Computed values

At the r2SCAN meta-GGA level, ZrAsS (Immm, #71) shows a magnetization M of 0.00 μB per atom.